First-principles data

- As10S12O12 [No. 166]: derived from the Bethe-Salpeter equation (on r2SCAN's bands) and from G0W0 with the Bethe-Salpeter equation (from r2SCAN) exciton singlet–triplet splitting normalised by the singlet energy 39 %